1. cubic CuFe<sub>7</sub> (#225): GGA-PBEsol (remark: doubtful; another spin order may be lower) total magnetization 7.15 μB per formula unit
2. rhombohedral B<sub>4</sub>Co<sub>3</sub>O<sub>12</sub>Y (#155): PBE+U total magnetization 0.00 μB per formula unit
3. rhombohedral Hg<sub>2</sub>O<sub>4</sub>U (#166): r2SCAN+rVV10 total magnetization 0.00 μB per formula unit
4. CaCrF6 (R-3): MS-B86bl total magnetization 2.0 μB per formula unit
5. monoclinic Ni<sub>3</sub>Te<sub>5</sub>Ti (#11): r2SCAN+rVV10 (remark: the magnetic order is undecided) total magnetization 0.32 μB per formula unit
6. orthorhombic lead metatantalate (#38): r2SCAN+rVV10 total magnetization 0.00 μB per formula unit
7. Pt3Fe4 (R3): r2SCAN+rVV10 (remark: another spin order may be lower) total magnetization 13.05 μB per formula unit
8. orthorhombic AlBMn (#63): r²SCAN total magnetization 0.00 μB per formula unit
9. Mg2In3AlO8 (C2/m): r²SCAN total magnetization 0.00 μB per formula unit
10. monoclinic S<sub>7</sub>Sc<sub>5</sub> (#12): r2SCAN+rVV10 total magnetization 0.00 μB per formula unit
11. orthorhombic CsPaSe<sub>3</sub> (#63): r2SCAN+rVV10 total magnetization 0.00 μB per formula unit
12. monoclinic cadmium orthovanadate (#12): r2SCAN+U total magnetization 0.00 μB per formula unit
13. ScRuZnH6 (F-43m): r²SCAN total magnetization 0.00 μB per formula unit
14. tetragonal NiRuSc<sub>4</sub> (#123): r²SCAN total magnetization 0.00 μB per formula unit
15. rhombohedral Co<sub>7</sub>Ni<sub>2</sub>Y<sub>3</sub> (#166): HSE total magnetization 11.95 μB per formula unit
16. PbBiO2I (C2/m): HSE total magnetization 0.00 μB per formula unit
17. monoclinic GdLu<sub>3</sub>S<sub>6</sub> (#11): GGA-PBE total magnetization 0.00 μB per formula unit
18. orthorhombic Ba<sub>6</sub>Nb<sub>4</sub>O<sub>19</sub>Ti<sub>4</sub> (#38): r²SCAN total magnetization 0.00 μB per formula unit
19. orthorhombic MnO<sub>2</sub>Rb<sub>2</sub> (#60): r²SCAN total magnetization 0.00 μB per formula unit
20. Na3TcN3 (P21/c): r²SCAN total magnetization 0.00 μB per formula unit
21. rhombohedral Bi<sub>2</sub>Te<sub>3</sub>Y<sub>2</sub> (#166): r2SCAN+D4 total magnetization 0.00 μB per formula unit
22. Co2Ni2SiGe (P3m1): TPSS (remark: another spin order may be lower) total magnetization 0.66 μB per formula unit
23. orthorhombic gadolinium pyrosilicate (#62): r²SCAN (remark: the magnetic order is undecided) total magnetization 0.00 μB per formula unit
24. tetragonal Au<sub>5</sub>Cu<sub>2</sub>In (#139): r²SCAN total magnetization 0.00 μB per formula unit
25. trigonal CaS<sub>2</sub>Sr (#164): r2SCAN+rVV10 total magnetization 0.00 μB per formula unit
26. orthorhombic CsF<sub>18</sub>K<sub>5</sub>Mg<sub>6</sub> (#63): r2SCAN+rVV10 total magnetization 0.00 μB per formula unit
27. BaAg2SnS4 (I-42m): HSE total magnetization 0.00 μB per formula unit
28. orthorhombic Al<sub>2</sub>GeO<sub>5</sub> (#62): r²SCAN total magnetization 0.00 μB per formula unit
29. tetragonal Ga<sub>3</sub>U (#123): HSE (remark: not the ground state) total magnetization 0.00 μB per formula unit
30. Tl3CrBrCl4 (I4/mcm): r2SCAN+U+rVV10 total magnetization 0.00 μB per formula unit
31. monoclinic iron phosphorus trisulfide (#12): vdW-DF3-opt2 total magnetization 0.00 μB per formula unit
32. monoclinic BaPd<sub>2</sub>S<sub>3</sub> (#11): r2SCAN+rVV10 total magnetization 0.00 μB per formula unit